Calculated properties

Rb2Al2Se3S (Pm, monoclinic) by r2SCAN -> cell volume 275.4 Å³, number of formula units Z 1
antifluorite Li2Se (Fm-3m, cubic) by PBE -> cell volume 216.6 Å³, number of atoms in the cell 12